Compound; Symmetry; Method; Result
orthorhombic Cd2 Mg1 Te3; Cmc2₁, No. 36; HSE06 hybrid DFT; "volume of the conventional unit cell 834.7 Å³; number of formula units Z 4"
Ta3Ir4Al; P4/mmm; r2SCAN meta-GGA; "volume of the conventional unit cell 121.8 Å³; number of atoms in the cell 8; volume per atom 15.22 Å³"
Mg4SSeTe2; Amm2; PET-OMat-S (machine-learned potential); volume of the conventional unit cell (16 atoms) 470.8 Å³
monoclinic Pd1 Pt3 Te4; C2/m, No. 12; GGA-PBEsol; "volume of the conventional unit cell 340.8 Å³; number of formula units Z 2; volume per atom 21.30 Å³"
tetragonal Cu1 Nd2 S4; I4/mmm, No. 139; SevenNet-0 (machine-learned potential); "volume of the conventional unit cell (Z = 2) 297.9 Å³; volume per atom 21.28 Å³"
monoclinic O4 W1 Y1; C2/c, No. 15; GGA-PBEsol; "volume of the conventional unit cell 286.0 Å³; number of atoms in the cell 24"
cubic BAs; F-43m; WC; "volume of the conventional unit cell 111.6 Å³; number of formula units Z 4"
AgHg6AlTe8; P-42m; r²SCAN+rVV10; volume of the conventional unit cell (Z = 1) 537.3 Å³
monoclinic Mn1 Na2 Np2 S6; C2/m, No. 12; r2SCAN meta-GGA; volume of the conventional unit cell (Z = 2) 531.1 Å³
alpha-LiFeO2-type LiInO₂; -; PBE+D3; "volume of the conventional unit cell 178.6 Å³; number of formula units Z 4; volume per atom 11.16 Å³"
monoclinic Bi5 S5 Si1; C2/m, No. 12; GGA-PBEsol; "volume of the conventional unit cell (Z = 2) 570.6 Å³; volume per atom 25.94 Å³"
tetragonal As1 In2 P1; P-4m2, No. 115; GGA-PBE; "volume of the conventional unit cell 113.0 Å³; number of formula units Z 1; volume per atom 28.24 Å³"
orthorhombic N2 O1 Si2; Cmc2₁, No. 36; PET-OMat-S+D3(BJ) (machine-learned potential); volume of the conventional unit cell (20 atoms) 237.5 Å³
WC-type NbN; -; AM05; volume of the conventional unit cell (Z = 1) 21.18 Å³
tetragonal Mn1 Ni2 V5; P-4m2, No. 115; r2SCAN meta-GGA; "volume of the conventional unit cell 99.36 Å³; number of formula units Z 1"
MgSi5; P-6m2; r2SCAN meta-GGA; "volume of the conventional unit cell 90.45 Å³; number of atoms in the cell 6"
TeO2; I41/a; r²SCAN+rVV10; volume of the conventional unit cell (48 atoms) 704.6 Å³
triclinic Ge1 Se3 Tl2; P-1, No. 2; PET-OMAD-S (machine-learned potential); "volume of the conventional unit cell 338.4 Å³; number of formula units Z 2; volume per atom 28.20 Å³"
zinc-blende ZnO; -; WC; "volume of the conventional unit cell 94.58 Å³; number of formula units Z 4; volume per atom 11.82 Å³"
monoclinic S5 Te1 W3; Cm, No. 8; PBE+D3(BJ); "volume of the conventional unit cell (18 atoms) 337.8 Å³; volume per atom 18.76 Å³"
PtGeSeTe; P4/mmm; GGA-PBEsol; "volume of the conventional unit cell 82.98 Å³; number of formula units Z 1"
KCaF3; Pm-3m; PET-OMAD-S (machine-learned potential); "volume of the conventional unit cell 85.56 Å³; number of formula units Z 1"
NbWRu6Si4; I4/mmm; optPBE-vdW; volume of the conventional unit cell (24 atoms) 328.3 Å³
monoclinic Co3 La8 Pt2; C2/m, No. 12; r2SCAN meta-GGA; volume of the conventional unit cell (26 atoms) 781.6 Å³